H2YGaO4 (Pm); rSCAN (remark: doubtful: it includes the strain energy of another functional's geometry); formation energy -2.22 eV/atom
Li4BiCr3O8 (R-3m, rhombohedral); PBE+U; max. atomic spin moment ms 2.970 μB
Sb2TeSe2 (P21/m); r2SCAN+rVV10; calculated energy gap 0.39 eV
Bi(IO3)3 (R-3, rhombohedral); r2SCAN+rVV10; calculated minimum direct band gap 3.35 eV
Pt3Ag/Ir(111) at +2% strain, 150 °C; PBE; εd -2.49 eV; lowest exchange energy Eex with the second layer 0.89 eV; M–CO stretching frequency of atop CO 484 cm-1; desorption temperature 435 K; CO surface coverage 0.50 ML
RbK7ZnSn (Pbcm, orthorhombic); r2SCAN; ρ_calc 1.45 g/cm^3; crystal binding energy relative to isolated atoms 1.22 eV/atom
CoHfGeTe2 (P4/nmm, tetragonal), double counting: fixed, kelvin: 600; PBEsol+DMFT at 600 K with a fixed double counting; magnetic-ion character at the poorer band edge in DMFT, set to 0 if gapless or if a wide band determines the gap 0.0 %
NbOCl2 (Pmn21); r2SCAN+rVV10 with independent particles and HSE06's gap; independent-particle electronic dielectric constant 5.17; theoretical maximum solar cell efficiency for a film 500 nm thick 13.2 %; α(589 nm) 1.30 per μm
Na2PdS2 (Immm, orthorhombic); r2SCAN+rVV10; volume 19.3 Å³/atom
LaRu2GeAs (I4mm, tetragonal); r2SCAN; phonon-limited resistivity at 300 K along the most conductive direction (r2SCAN) 15.15 μΩ cm; resistivity ratio of the least conductive to the most conductive direction at the r2SCAN level 3.01; r2SCAN electron-phonon resistivity at 77 K in the Ziman approximation 4.61 μΩ cm; r2SCAN relative temperature coefficient of the electron-phonon resistivity, d(ln ρ)/dT, at 300 K 0.359 % per K; electron mean free time in the Drude model at 300 K 11.8 fs; Drude plasma frequency calculated with r2SCAN 3.90 eV
WTeO5 (P2_1, monoclinic); r2SCAN; ρ_calc 5.97 g/cm^3; decomposition energy ΔEd (compound minus competing phases) 24 meV per atom; crystal binding energy relative to isolated atoms 5.24 eV/atom
Sb2SeTe2 (R3m, rhombohedral), nanosheet, layer number N = 1; MACE-MPA-0+D3(BJ) (machine-learned potential); energy of cleavage 0.51 J/m²
cubic perovskite RbPdF3; HSE06; calculated minimum direct band gap 4.02 eV; ρ_calc 5.10 g/cm^3; decomposition energy ΔEd (compound minus competing phases) 3 meV per atom [experimental value: density 5.2 g/cm³ (cubic perovskite, single crystal, X-ray)]
ScO (Pm-3m, cubic); r2SCAN; ρ_calc 3.79 g/cm^3; crystal binding energy relative to isolated atoms 6.21 eV/atom; electronic density of states at the Fermi level N(EF) 0.365 per eV per atom
rhombohedral GeTe; r2SCAN+rVV10; ρ_calc 6.12 g/cm^3; decomposition energy ΔEd (compound minus competing phases) 24 meV per atom; crystal binding energy relative to isolated atoms 3.33 eV/atom [experimental value: density 6.2 g/cm³, cohesive energy 589 kJ/mol, or 3.05 eV per atom (heats of formation)]
NaCaPtH6 (F-43m, cubic); r2SCAN; ρ_calc 4.71 g/cm^3; decomposition energy ΔEd (compound minus competing phases) 67 meV per atom; crystal binding energy relative to isolated atoms 3.02 eV/atom; electronic density of states at the Fermi level N(EF) 0.13 per eV per atom
antiperovskite Sr3PbO (Pm-3m, cubic); PBEsol; formation energy -1.53 eV/atom
Y9Cu (P4/mmm, tetragonal); r2SCAN; highest magnetic moment on any atom 0.61 μB; Js 0.05 T; absolute spin polarisation at the Fermi level 19 %
CaZn(SeCN)4 (I-4, tetragonal); HSE06; calculated energy gap 4.33 eV
ThNF (R-3m); optB86b-vdW; ρ_calc 9.38 g/cm^3; decomposition energy ΔEd (compound minus competing phases) -110 meV per atom
Na2NiTe2 (C2/m, monoclinic); r2SCAN+rVV10; volume 26.3 Å³/atom
NaIOF2 (Cmcm, orthorhombic); DD-r2SCANH with spin-orbit coupling; calculated energy gap 4.99 eV
MgZrF6 (R-3, rhombohedral); HSE06; calculated minimum direct band gap 9.25 eV
HgIBr (Pnma); r2SCAN+D4; ρ_calc 6.17 g/cm^3